First-principles data

[SevenNet-0 (machine-learned potential)] In3GaP3As (Amm2): lowest q = 0 optical phonon frequency ν_opt (minus sign if imaginary) = 61.15 cm⁻¹